r2SCAN+D3(BJ)-ATM gives AuCuS2F2 [No. 10] (periodic 1/1 multilayer) a theoretical band gap of 0.0 eV.
G₀W₀@HSE06 gives rock-salt BaS [Fm-3m] (on the r2SCAN+rVV10 structure) a theoretical band gap of 4.1 eV. In experiments on it, the band gap is 3.81 eV (NaCl structure, 2 K, indirect, X-Gamma).
DFT-PBEsol gives the (100) surface of ScZrS [P4/nmm] (7.2 Å film) a theoretical band gap of 0.0 eV.
DFT-HSE06 gives SrLi2SiO4 [No. 121] a theoretical band gap of 6.9 eV.